Formula; Space group; Method; POP share of the total electron scattering rate at 900 K (pure crystal) [%]; n-type power factor anisotropy at 900 K (AMSET, best-axis peak over worst-axis value at the same doping); Peak n-type thermoelectric power factor S²σ at 900 K along the most favorable axis, from AMSET [μW/(cm K²)]; n-type electrical conductivity from AMSET at a carrier density of 10¹⁹ cm⁻³ and T = 900 K [S/cm]; Electron mobility at n = 10¹⁹ cm⁻³ and 900 K (AMSET) [cm2/V·s]
zinc aluminate spinel; Fd-3m, no. 227; AMSET without the carriers' screening of phonons (r²SCAN's bands fitted to HSE06's, with spin-orbit coupling); 98; 1.0; 2.3; 18; 11